Task: estimate the r2SCAN+rVV10 result for Ba₃ZnGa (No. 63).
Answer: ΔE_hull 24 meV per atom, cohesive energy Ec 2.54 eV atom⁻¹, electronic DOS g(EF) 0.61 per eV per atom, γ_band 7.15 mJ/(mol K²) and ρ 4.70 g/cm^3

Task: estimate the PBEsol+DMFT result for HfTaNb (No. 74).
Answer: Sommerfeld parameter γ 14.490 mJ/(mol K²)

Q: What does PBEsol+DMFT give for Hf₂MoRu (No. 123)?
A: The Sommerfeld parameter γ is 7.948 mJ/(mol K²).

Task: estimate the PBEsol+DMFT result for a thin film exposing the (100) face of dicobalt germanide (Co2Ge) (ca. 7 Å thick, outermost cobalt exchanged for platinum).
Answer: Sommerfeld parameter γ 27.234 mJ/(mol K²)

Q: What does r2SCAN, quasi-harmonic to first order, at constant pressure, with the electrons' part, if any give for Ga₂SiO₅ (No. 58)?
A: The r2SCAN-calculated heat capacity Cp at 300 K is 136.8 J/(mol K).

Task: estimate the r2SCAN result for CoRhAs₂ (No. 11).
Answer: ΔE_hull 69 meV per atom, cohesive energy Ec 4.33 eV atom⁻¹, electronic DOS g(EF) 0.28 per eV per atom, γ_band 2.64 mJ/(mol K²) and ρ 8.93 g/cm^3

Q: What does PET-OMAD-S (machine-learned potential) give for GeSi5 (Imm2)?
A: The lowest zone-centre optic mode frequency (negative when imaginary) is 108.6 cm-1, the average linear CTE at 300 K is 2.593 ppm/°C, the thermodynamic Grüneisen parameter γth at 300 K is 0.391, the Cp(300 K) is 123.72 J/(mol K) and the entropy at 298.15 K is 133.02 J/(mol K).

Task: estimate the r2SCAN result for LiPaU₂S₄ (No. 10).
Answer: ΔE_hull 38 meV per atom, cohesive energy Ec 5.57 eV atom⁻¹, electronic DOS g(EF) 0.64 per eV per atom, γ_band 12.00 mJ/(mol K²), ρ 8.30 g/cm^3 and ΔEf with SOC -1.732 eV atom⁻¹